Ag2In2Se3S (Pm), +2% uniaxial strain along [010] by r2SCAN => maximum first-shell bond length around sulfur 2.508 Å, average transverse strain -0.819 %
AgMnInS3 (P1, No. 1) by PBEsol => maximum first-shell bond length around sulfur 2.519 Å